According to r2SCAN, amorphous Hf78Al22 oxynitride with 50% N (remark: a learned potential made the glass) has a static dielectric constant of 24.1.
At the r2SCAN level, amorphous ITZO (Zn:In:Sn = 52:25:23) (remark: a learned potential made the glass) shows a static dielectric constant of 13.844.
According to r2SCAN, amorphous La14.3Zr11.1Ti10.4O64.3 (remark: a learned potential made the glass) has a static dielectric constant of 23.973.
According to r2SCAN, amorphous Sn14Se74S12 (remark: a learned potential made the glass) has a static dielectric constant of 9.11.
At the r2SCAN level, amorphous Ti19Nb7.6Bi4.6Si1.6O67.2 (remark: a learned potential made the glass) shows a static dielectric constant of 28.233.
According to r2SCAN, amorphous germanium-tellurium-sulfur (29 at.% Ge, 31 at.% Te and 40 at.% S) (remark: a learned potential made the glass) has a static dielectric constant of 10.9.
At the r2SCAN level, amorphous germanium-silicon-selenium-sulfur (7 at.% Ge, 12 at.% Si, 68 at.% Se and 13 at.% S) (remark: a learned potential made the glass) shows a static dielectric constant of 6.391.